| compound | space group | case | method | remark | result |
|---|---|---|---|---|---|
| NbO(AsO4) | P4/n | - | r2SCAN meta-GGA | - | D_calc 4.67 g/cc; energy relative to the most stable decomposition products -49 meV atom⁻¹; cohesive energy 5.47 eV atom⁻¹ |
| ScTe | P63/mmc | - | DFT (PBEsol) | - | near-Fermi-level density of states (DOS, window half-width ≈ 0.2 eV) 0.543 states/eV per atom |
| Ca2CuZn | Amm2 | - | r2SCAN meta-GGA | - | elastic tensor component C44 21.0 GPa; elastic tensor component C55 18.9 GPa; elastic tensor component C66 19.2 GPa |
| pyrite-type PtP2 | Pa-3 | - | r²SCAN + SOC | - | Seebeck coefficient at zero doping and 600 K with 1/τ(E) ∝ DOS(E) 318 μV/K; Seebeck coefficient at zero doping and 900 K with 1/τ(E) ∝ DOS(E) 469 μV/K |
| HgCdSe2 | Cm | at 4 GPa | mTASK | - | calculated min. direct gap 0.983 eV |
| La2Cu3AuGa4 | P-4m2 | - | r2SCAN meta-GGA | - | minimum Cu–Ga interatomic distance 2.44 Å; minimum Au–Ga interatomic distance 2.57 Å; minimum La–Ga interatomic distance 3.27 Å |
| Mg2Sc2Pd | I4/mmm | - | r2SCAN meta-GGA | - | V/N 21.2 A^3/atom |
| In2CrTe4 | P-3m1 | 300 K | r²SCAN+rVV10 | - | median vg of heat-carrying phonons along the κ_max direction 1.2 km s⁻¹; median phonon lifetime (heat-carrying modes, κ_max direction) 20 ps |
| NbW5Mo2 | I4/mmm | - | r2SCAN meta-GGA | - | Nb 4d contribution to N(EF) in states per eV per Nb atom 0.31; W 5d contribution to N(EF) in states per eV per W atom 0.34; Mo 4d contribution to N(EF) in states per eV per Mo atom 0.37 |
| VOF | P1 | - | HSE06 hybrid DFT | - | calculated E_gap 2.28 eV |
| Sr2Al2O5 | Ima2 | - | r2SCAN meta-GGA | signs depend on the cell's orientation | clamped-ion electro-optic coefficient r33 -0.21 pm/V; clamped-ion electro-optic coefficient r51 0.05 pm/V; clamped-ion electro-optic coefficient r13 0.05 pm/V; clamped-ion electro-optic coefficient r42 0.12 pm/V; clamped-ion electro-optic coefficient r23 0.12 pm/V |
| Pm-3m NbRh3(100) on Fd-3m ZnGa2O4(100) | - | - | r²SCAN+rVV10 | - | shortest interatomic distance across the interface 1.90 Å |